Computed values

## MnAs4 [C2/m, monoclinic]
hybrid DFT (HSE06) results
calculated energy band gap: 0.00 eV

## C7H8N2O4S [P-1]
hybrid DFT (HSE06) results
calculated energy band gap: 3.13 eV

## BPH4 [Pmn21, orthorhombic]
r2SCAN+rVV10 results
calculated energy band gap: 5.03 eV

## Lu3YO6 [P3m1, trigonal]
DD-r2SCANH results
calculated energy band gap: 6.74 eV

## Hf2GaBi3 [P-4m2], -4.5% biaxial strain in the (001) plane, other dimensions held
DFT (r2SCAN) results
calculated energy band gap: 0.00 eV

## CsCdP [P4/nmm, tetragonal]
DD-r2SCANH results
calculated energy band gap: 1.32 eV

## CdHg2Zn2Se5 (11-20) surface [R3m, rhombohedral], 8.4 Å film
hybrid DFT (HSE06) results
calculated energy band gap: 1.89 eV

## Ru2ZnGe [P4/mmm, tetragonal]
hybrid DFT (HSE06) results
calculated energy band gap: 0.00 eV

## SrCuF4 [I41/a, tetragonal]
hybrid DFT (HSE06) results
calculated energy band gap: 5.36 eV

## MnW2Se2S4 [Pc, monoclinic]
r2SCAN+rVV10 results
calculated energy band gap: 0.27 eV

## PtCu3 [P63/mmc, hexagonal]
WC+SOC results
calculated energy band gap: 0.00 eV
lab value: PtCu3 (disordered fcc (A1), Fm-3m): band gap 0 eV (metallic, no gap)

## Co4RhNiAl6 [Imm2, orthorhombic], +0.5% uniaxial strain along [001]
hybrid DFT (HSE06) results
calculated energy band gap: 0.00 eV